triclinic C<sub>4</sub>H<sub>5</sub>O<sub>4</sub>NS (space group P-1) was studied in r2SCAN+rVV10, where its electrons per atom (filled shells, N 2p) equals 4.0, its band centre from the valence band top (filled shells, N 2p) equals -5.30 eV, its electrons per atom (filled shells, S 3p) equals 1.4 and its band centre from the valence band top (filled shells, S 3p) equals -7.45 eV.
cubic Ba<sub>2</sub>RhZrO<sub>6</sub> (space group Fm-3m) was studied in r²SCAN, where its electrons per atom (filled shells, Ba 5p) equals 5.9, its band centre from the Fermi level (filled shells, Ba 5p) equals -11.32 eV, its electrons per atom (filled shells, Rh 4d) equals 7.0, its band centre from the Fermi level (filled shells, Rh 4d) equals -3.38 eV, its electrons per atom (filled shells, Zr 4d) equals 2.0 and its band centre from the Fermi level (filled shells, Zr 4d) equals -3.94 eV.
Within r²SCAN, orthorhombic Mg<sub>6</sub>Pt<sub>2</sub>Ga (space group Immm) is found to have an electrons per atom (filled shells, Pt 5d) of 9.5, a band centre from the Fermi level (filled shells, Pt 5d) of -3.57 eV, an electrons per atom (filled shells, Ga 4s) of 1.6, a band centre from the Fermi level (filled shells, Ga 4s) of -6.51 eV, an electrons per atom (filled shells, Ga 4p) of 3.4 and a band centre from the Fermi level (filled shells, Ga 4p) of -2.76 eV.
hexagonal Mn<sub>2</sub>NiN (space group P6<sub>3</sub>/mmc) was studied in r²SCAN, where its electrons per atom (filled shells, Mn 3d) equals 5.5, its band centre from the Fermi level (filled shells, Mn 3d) equals -3.21 eV, its electrons per atom (filled shells, Ni 3d) equals 8.8, its band centre from the Fermi level (filled shells, Ni 3d) equals -1.84 eV, its electrons per atom (filled shells, N 2p) equals 4.4 and its band centre from the Fermi level (filled shells, N 2p) equals -5.62 eV.
monoclinic CaPt<sub>2</sub>InSn (space group P2<sub>1</sub>/m) was studied in r²SCAN, where its electrons per atom (filled shells, Pt 5d) equals 9.2, its band centre from the Fermi level (filled shells, Pt 5d) equals -3.40 eV, its electrons per atom (filled shells, In 5s) equals 1.3, its band centre from the Fermi level (filled shells, In 5s) equals -5.83 eV, its electrons per atom (filled shells, In 5p) equals 2.2 and its band centre from the Fermi level (filled shells, In 5p) equals -3.19 eV.
langasite-type Pb<sub>3</sub>Mn<sub>3</sub>(TeO<sub>6</sub>)(PO<sub>4</sub>)<sub>2</sub> was studied in r2SCAN+U, where its electrons per atom (filled shells, Pb 6s) equals 1.9, its band centre from the valence band top (filled shells, Pb 6s) equals -6.13 eV, its electrons per atom (filled shells, Pb 6p) equals 0.9, its band centre from the valence band top (filled shells, Pb 6p) equals -3.86 eV, its electrons per atom (filled shells, Mn 3d) equals 5.2 and its band centre from the valence band top (filled shells, Mn 3d) equals -2.21 eV.
orthorhombic BaZn<sub>5</sub> (space group Cmcm) was studied in r²SCAN, where its electrons per atom (filled shells, Ba 5p) equals 6.0, its band centre from the Fermi level (filled shells, Ba 5p) equals -13.79 eV, its electrons per atom (filled shells, Zn 3d) equals 10 and its band centre from the Fermi level (filled shells, Zn 3d) equals -7.45 eV.
Within r²SCAN, tetragonal Mn<sub>2</sub>Rh<sub>4</sub>GaAl (space group P4/mmm) is found to have an electrons per atom (filled shells, Mn 3d) of 5.5, a band centre from the Fermi level (filled shells, Mn 3d) of -2.92 eV, an electrons per atom (filled shells, Rh 4d) of 8.5, a band centre from the Fermi level (filled shells, Rh 4d) of -2.77 eV, an electrons per atom (filled shells, Ga 4s) of 1.2 and a band centre from the Fermi level (filled shells, Ga 4s) of -7.32 eV.
Within r²SCAN, Pt5GaSn (space group P4/mmm) is found to have an electrons per atom (filled shells, Sn 5s) of 1.4, a band centre from the Fermi level (filled shells, Sn 5s) of -8.18 eV, an electrons per atom (filled shells, Sn 5p) of 2.5 and a band centre from the Fermi level (filled shells, Sn 5p) of -5.03 eV.
Within r²SCAN, orthorhombic Hf<sub>3</sub>NiPd<sub>2</sub>GaAl<sub>2</sub> (space group Amm2) is found to have an electrons per atom (filled shells, Ga 4s) of 1.1, a band centre from the Fermi level (filled shells, Ga 4s) of -7.06 eV, an electrons per atom (filled shells, Ga 4p) of 2.5, a band centre from the Fermi level (filled shells, Ga 4p) of -3.18 eV, an electrons per atom (filled shells, Al 3p) of 2.4 and a band centre from the Fermi level (filled shells, Al 3p) of -3.18 eV.
Within r2SCAN+rVV10, C5H4BrClCuN (space group P21/c) is found to have an electrons per atom (filled shells, C 2p) of 2.4, a band centre from the valence band top (filled shells, C 2p) of -6.36 eV, an electrons per atom (filled shells, Br 4p) of 5.6, a band centre from the valence band top (filled shells, Br 4p) of -3.67 eV, an electrons per atom (filled shells, Cl 3p) of 5.0 and a band centre from the valence band top (filled shells, Cl 3p) of -4.96 eV.
LiInUCl6 (space group P-31c) was studied in r2SCAN+U, where its electrons per atom (filled shells, Cl 3p) equals 5.4 and its band centre from the valence band top (filled shells, Cl 3p) equals -2.88 eV.
monoclinic BiSn<sub>2</sub>Cl<sub>7</sub> (space group C2/c) was studied in r2SCAN+rVV10, where its electrons per atom (filled shells, Cl 3p) equals 5.4 and its band centre from the valence band top (filled shells, Cl 3p) equals -2.08 eV.
UTa2OS6Cl6 (space group P-1) was studied in r2SCAN+rVV10, where its electrons per atom (filled shells, U 6d) equals 1.7, its band centre from the valence band top (filled shells, U 6d) equals -4.00 eV, its electrons per atom (filled shells, U 5f) equals 2.8, its band centre from the valence band top (filled shells, U 5f) equals -0.70 eV, its electrons per atom (filled shells, Ta 5d) equals 3.0 and its band centre from the valence band top (filled shells, Ta 5d) equals -4.23 eV.
triclinic C<sub>4</sub>H<sub>10</sub>CaN<sub>2</sub>O<sub>5</sub> (space group P-1) was studied in r2SCAN+rVV10, where its electrons per atom (filled shells, C 2p) equals 2.2, its band centre from the valence band top (filled shells, C 2p) equals -5.21 eV, its electrons per atom (filled shells, O 2p) equals 4.8, its band centre from the valence band top (filled shells, O 2p) equals -3.06 eV, its electrons per atom (filled shells, N 2p) equals 4.0 and its band centre from the valence band top (filled shells, N 2p) equals -3.90 eV.
orthorhombic ordered Zr<sub>1.5</sub>Ti<sub>0.5</sub>Zn (space group Cmmm) was studied in r²SCAN, where its electrons per atom (filled shells, Zr 4d) equals 3.4, its band centre from the Fermi level (filled shells, Zr 4d) equals -1.40 eV, its electrons per atom (filled shells, Ti 3d) equals 2.9, its band centre from the Fermi level (filled shells, Ti 3d) equals -1.04 eV, its electrons per atom (filled shells, Zn 3d) equals 9.9 and its band centre from the Fermi level (filled shells, Zn 3d) equals -7.05 eV.